Computed values

NbSe$_{2}$ in P6$_{3}$/mmc, 2D sheet, 3 layers | PBE+D3(BJ) (remark: doubtful) | cleaving energy 0.69 J/m²
SnCuO$_{2}$ in P4mm, 2D sheet, 2 layers | PBE+D3(BJ) | cleaving energy 0.39 J/m²
B$_{3}$P$_{2}$N in Cmcm, 2D sheet, 2 layers | DFT-LDA | cleaving energy 0.20 J/m²
ordered GeS$_{0.5}$Se$_{0.5}$ in P2$_{1}$/m, 2D sheet, 1 layer | rVV10 | cleaving energy 0.52 J/m²
PtS$_{2}$ in P-3m1, 2D sheet, 1 layer | CHGNet 0.3.0+D3(BJ) (machine-learned potential) | cleaving energy 0.64 J/m²
TlGeF$_{3}$ in P2$_{1}$/m, 2D sheet, 1 layer | rev-vdW-DF2 | cleaving energy 0.24 J/m²
CdSn3O4 in Amm2, sheet, 2 layers | DFT-LDA | cleaving energy 0.61 J/m²
BiVP$_{2}$Br$_{2}$ in Pm, 2D sheet, 1 layer | PBE+D3(BJ) | cleaving energy 0.41 J/m²
ordered Cd$_{0.5}$Zn$_{0.5}$Cl$_{2}$ in P2/m, 2D sheet, 1 layer | PET-OMat-S+D3(BJ) (machine-learned potential) | cleaving energy 0.20 J/m²
Ni$_{2}$PClBr$_{2}$ in Pmm2, 2D sheet, 2 layers | PBE+D3(BJ) (remark: doubtful) | cleaving energy 0.29 J/m²
VCl$_{3}$ in R-3, 2D sheet, 2 layers | PBE+D3(BJ) | cleaving energy 0.24 J/m²
BiSbSTe2 in R3m, sheet, 3 layers | MACE-MPA-0+D3(BJ) (machine-learned potential) | cleaving energy 0.44 J/m²
orthorhombic GeS, 2D sheet, 1 layer | rev-vdW-DF2 | cleaving energy 0.53 J/m²
HfSTe in P3m1, sheet, 1 layer | rev-vdW-DF2 | cleaving energy 0.34 J/m²
B$_{2}$CTe in P3m1, 2D sheet, 1 layer | DFT-LDA | cleaving energy 0.36 J/m²
LaOI in P4/nmm, sheet, 1 layer | r2SCAN+D3(BJ) | cleaving energy 0.27 J/m²